Simulation summary

r²SCAN+rVV10 run on PaCl5(001) surface (C2/c), top layer Cl, then Cl and PaCl, from the bulk band edges finished: surface electron affinity = 6.1 eV